Simulation summary

[r2SCAN] CeCr2Al20(111) (space group Fd-3m, No. 227), terminated by 3 Al over 3 Al and 6 Al: WF = 4.39 eV